Calculated properties

DFT (r2SCAN) gives Ba4Sr6PdPt in #47 (1 + 1 superlattice) a mean nearest-neighbour (NN) distance of platinum for a coordination number of 6 of 3.017 angstrom.